First-principles data

NiPdAu₂O₄ (No. 12); r2SCAN+U; number of electrons in occupied 2p states per O atom: 5.0; occupied O 2p band center relative to the Fermi level: -4.98 eV
Mn₃Au₅ (No. 65), pressure: 6 GPa; SOGGA; magnetic moment per atom: 1.5 Bohr magnetons per atom
BaNiRuGe2 (I-4m2); r2SCAN; DOS near E_F (about ±0.2 eV): 0.305 states/eV per atom
C₈H₆ClN₃O (No. 2); r2SCAN+rVV10; elastic stiffness C24: 2.1 GPa; elastic stiffness C25: -0.4 GPa; elastic stiffness C26: 1.9 GPa; elastic stiffness C34: -4.9 GPa; elastic stiffness C35: -6.2 GPa; elastic stiffness C36: -1.7 GPa
Fe₆Si₂H (No. 225); r2SCAN; volume per atom: 11 Å³ per atom
pyrite-type silicon diarsenide (No. 205); optB88-vdW; computed E_gap: 0.0 eV
K3InAs2 (Ibam); r2SCAN+rVV10; unsigned quadrupole coupling constant (QCC) of As: 122 MHz; As NQR frequency ν_NQR (highest line): 60.8 MHz
Cu₂B₂O₅ (No. 2); r2SCAN+U+rVV10; largest site-resolved magnetic moment: 0.75 μB; magnetization: 0.00 T; FM stabilisation energy against the most favourable competing order: -6 meV per magnetic atom